DFT results

r2SCAN run on CoLaGe2(131) surface (Cmcm, orthorhombic) (remark: on (131), nearest to Co) finished: r²SCAN barrier height ΔE‡ for dissociating adsorbed NH3 = 0.74 eV, EFS(NH3 dissociation, adjacent fragments, r²SCAN) = -1.25 eV, ETS for NH3 dissociation in r2SCAN = -0.098 eV